Simulation summary

trigonal hafnium zirconium oxide Hf₅ZrO₃ in P31m by vdW-DF2 => cell volume (Z = 1) 148.1 Å³
trigonal LiAuF₆ (lithium hexafluoroaurate) in P3̄1c by DFT (r2SCAN) => unit-cell volume 192.6 Å³, number of formula units Z 2, volume per atom 12.04 Å³
monoclinic GeNi₃Pt₅Si₃ in Pm by DFT (PBE) => volume of the unit cell 171.3 Å³, number of formula units Z 1, volume per atom 14.27 Å³
monoclinic ordered Mg₀.₂₅Hg₀.₇₅S₀.₅Te₀.₂₅Se₀.₂₅ in Pm by DFT (PBEsol) => volume of the conventional unit cell (8 atoms) 222.1 Å³
hexagonal zirconium nickel silicide ZrNi₆Si₆ in P6/mmm by DFT (PBEsol) => cell volume 157.0 Å³, number of atoms in the cell 13
triclinic lanthanum scandium platinum oxide LaScPt₂O₈ in P1̄ by DFT (r2SCAN) => unit cell volume 164.9 Å³, number of atoms in the cell 12
cubic Hf-Zr-Mo compound HfZrMo₂ in Fm3̄m by SCAN => volume of the unit cell 289.1 Å³, number of formula units Z 4, volume per atom 18.07 Å³
cubic lithium rubidium potassium arsenide LiRbKAs in F4̄3m by PET-MAD-S 1.6 (machine-learned potential) => unit cell volume (16 atoms) 520.1 Å³
cubic titanium iridium boride Ti₂Ir₆B in Fm3̄m by DFT (r2SCAN) => unit cell volume 495.8 Å³, number of formula units Z 4, volume per atom 13.77 Å³
Ti3Ru2Mg3 in P-62m by optPBE-vdW => unit cell volume (Z = 1) 140.2 Å³, volume per atom 17.52 Å³
monoclinic Ge₂Sb₂Se₅ in Cm by optB88-vdW => unit cell volume 500.8 Å³, number of atoms in the cell 18
Hf4TiN4 in I4/m by DFT (r2SCAN) => unit cell volume 222.4 Å³, number of formula units Z 2
InB3AsBi3 in Amm2 by DFT (PBEsol) => conventional cell volume (16 atoms) 358.6 Å³
tetragonal scandium zirconium vanadium germanide ScZrV₂Ge₂ in P4mm by DFT (r2SCAN) => unit cell volume (Z = 1) 102.7 Å³
rhombohedral magnesium cadmium lead oxide Mg₃CdPbO₆ in R3m by DFT (PBEsol) => conventional cell volume (hexagonal axes, 33 atoms) 452.3 Å³
211 MAX phase AlCTi₂ by DFT (PBE) => volume of the conventional unit cell (Z = 2) 111.8 Å³